First-principles data

BiGaNi2Hf2 (I-42d, #122) / HSE03 / computed energy gap 0.33 eV
C15H21N2P (P-1, #2) / r2SCAN+rVV10 / m_e* (DOS) 6.2 m₀ / CB effective density of states at room temperature 3.9e+20 cm⁻³ / splitting between the lowest and second-lowest conduction bands 0.02 eV / m_h* 31 m₀ / density-of-states mass m_d* for holes 13 m₀ / effective DOS N_v (T = 300 K) 1.2e+21 cm⁻³